First-principles data

orthorhombic SrMgZn₂ (Amm2, #38) by rev-vdW-DF2 => density of states within about 0.2 eV of the Fermi level 0.543 states/eV per atom, mean Fermi velocity 5.656 10⁵ m/s
Fe5Ir4 (I4/mmm), +1.2% shear strain between [110] and [001] by DFT-PBEsol (remark: not the ground state) => density of states within about 0.2 eV of the Fermi level 1.345 states/eV per atom, spin polarisation near the Fermi level 5.37 %, largest spin moment on one atom 1.956 μB, energy relative to the unstrained cell 1.123 meV/atom, shear stress 2.441 GPa
cubic ZrCu₂Ge (Fm3̄m, #225) by DFT-PBEsol => density of states within about 0.2 eV of the Fermi level 0.385 states/eV per atom, mean Fermi velocity 5.312 10⁵ m/s, elastic constant C11 125.6 GPa, elastic constant C12 136.3 GPa, elastic constant C44 9.01 GPa
La4N3 (Pm-3m), on the lattice of Y4N3 by LAK => density of states within about 0.2 eV of the Fermi level 0.302 states/eV per atom
α-Sn, P = 1 GPa by DFT-PBEsol => density of states within about 0.2 eV of the Fermi level 0.058 states/eV per atom
tetragonal La₅CS₄ (110) surface (I4/m, #87), 12.9 Å thick film by DFT-r2SCAN => density of states within about 0.2 eV of the Fermi level 0.432 states/eV per atom
Ni3Fe (P4/mmm), (110) surface, 7.0 Å film by DFT-PBEsol => density of states within about 0.2 eV of the Fermi level 1.319 states/eV per atom, spin polarisation near the Fermi level -67.94 %, largest spin moment on one atom 3.004 μB
orthorhombic TiZr₂C₂ (Immm, #71), lattice fixed to that of HfZr₂C₂ by r2SCAN+rVV10 => density of states within about 0.2 eV of the Fermi level 0.527 states/eV per atom